First-principles data

Task: estimate the r2SCAN meta-GGA result for Ca5RhPd2 (Pbam).
Answer: worst-axis ρ0λ 30.3 ×10⁻¹⁶ Ω m²

Task: estimate the r2SCAN+U+rVV10 result for rhombohedral Mn₃CdI₈ (R3̄m, rhombohedral).
Answer: paramagnetic Curie temperature θp 0.085 K

Task: estimate the Boltzmann equation in r2SCAN, with In's mass set to 183.8 result for YInO3 (P63cm) (temperature: 300, mass of: In, mass: 183.8).
Answer: r2SCAN Boltzmann-transport lattice thermal conductivity κ_lat at 300 K, averaged over x, y and z, with the mass of one element artificially changed 12.46 W/m-K, lattice thermal conductivity along the most conductive direction at 300 K (BTE, r2SCAN, atomic mass of one element changed) 12.60 W/m-K, r2SCAN BTE phonon thermal conductivity κph in the direction of poorest heat conduction at 300 K, with one element assigned a different mass 12.18 W/m-K, κ_lat anisotropy ratio (max/min) at 300 K from the r2SCAN phonon BTE with mass substitution on a single element 1.03, κ_lat (avg., isotopically pure, 300 K, r2SCAN-BTE, mass of one element modified) 12.57 W/m-K and average phonon linewidth-to-frequency ratio at 300 K from the r2SCAN Boltzmann transport equation with the mass of one element modified 1.85 %

Task: estimate the r2SCAN meta-GGA result for tetragonal AlNi₁₄V (P4/mmm, tetragonal).
Answer: average V Bader charge 1.15 e, average Ni Bader charge -0.23 e and average Al Bader charge 2.11 e

Task: estimate the SevenNet-0 (machine-learned potential) result for hexagonal Sn₂Al₃RhSc₃ (P6̄2m, hexagonal) (remark: without LO-TO splitting).
Answer: top zone-centre optical mode 346 1/cm

Q: What does r2SCAN meta-GGA give for Li3Zn2F7 (Cmc21)?
A: The mass density is 3.90 g/cc, the energy relative to the most stable decomposition products is 30 meV per atom and the E_coh is 4.00 eV/atom.

Q: What does r2SCAN shifted to the HSE06 gap give for BaAg2ZnF6 (P21/c)?
A: The static refractive index n(0) is 1.61, the optical permittivity ε_opt is 2.60, the index of refraction at 589 nm is 1.63, the birefringence Δn at long wavelengths is 0.015, the birefringence at 589 nm is 0.017 and the Abbe coefficient is 54.

Q: What does HSE06 hybrid DFT give for Gd2S3-type scandium(III) oxide (remark: doubtful: it includes the strain energy of another functional's geometry)?
A: The E_f is -3.58 eV/atom.
In the lab, Sc2O3 (Ia-3) shows a formation enthalpy of -1909.9 kJ/mol (298 K).

Task: estimate the r2SCAN+rVV10 result for C16H16CuN4O8 (P-1).
Answer: site-averaged Cu spin moment (incl. induced contributions) 1 Bohr magnetons

Q: What does r2SCAN+rVV10 shifted to the HSE06 gap give for CuAsTe3 (Cmc21)?
A: The refractive index along the a axis at 589 nm is 4.85, the refractive index n along [010] at λ = 589 nm is 5.08 and the refractive index nc at 589 nm is 4.53.

Task: estimate the r2SCAN meta-GGA result for KCu2H3 (Cmcm).
Answer: n-type DOS effective mass 0.72 m_0, NC (300 K) 1.5e+19 per cm³, energy separation to the next conduction band 0.00 eV, hole effective mass 1.2 m_0, density of states effective mass of holes 7.3 m_0 and 300 K effective density of valence-band states NV 4.9e+20 per cm³

Q: What does r2SCAN with spin–orbit coupling give for C36 ScFe2 (P63/mmc)?
A: The MAE density is 0.15 MJ/m³, the anisotropy energy E_ani is 0.021 meV per magnetic atom, the magnetic anisotropy field HK is 0.43 T, the hardness parameter κ is 0.49, the upper limit of the energy product is 159 kJ/m³ and the magnetization due to electron spin is 0.89 T.

Task: estimate the r2SCAN meta-GGA result for weberite-type TaLa₃O₇ (Cmcm, orthorhombic) (remark: has imaginary modes; without LO-TO splitting).
Answer: top zone-centre optical mode 815 1/cm

Task: estimate the r2SCAN meta-GGA result for triclinic RhGe₁₃Si₁₇P (P1, triclinic).
Answer: zz component of the Rh electric-field-gradient tensor in its principal axis system -24.7 ×10²¹ V/m², asymmetry parameter of the electric field gradient at Rh 0.16, zz component of the P electric-field-gradient tensor in its principal axis system -6.44 ×10²¹ V/m² and asymmetry parameter of the electric field gradient at P 0.06

Task: estimate the r2SCAN meta-GGA result for orthorhombic Al₆GaAu₂ (Immm, orthorhombic).
Answer: imaginary part of the interband dielectric function at 0.5 eV 84, imaginary part of the interband dielectric function at 0.75 eV 27, imaginary part of the interband dielectric function at 1 eV 15, imaginary part of the interband dielectric function at 1.25 eV 9.5, imaginary part of the interband dielectric function at 1.5 eV 8.1 and imaginary part of the interband dielectric function at 2 eV 9.9

Q: What does rVV10 give for VTaCSe2 (P3m1) (+1.5% biaxial strain in the (11-20) plane, other dimensions held)?
A: The wavenumber of the lowest-lying optical phonon at the Brillouin zone centre (negative if imaginary) is 96.70 1/cm.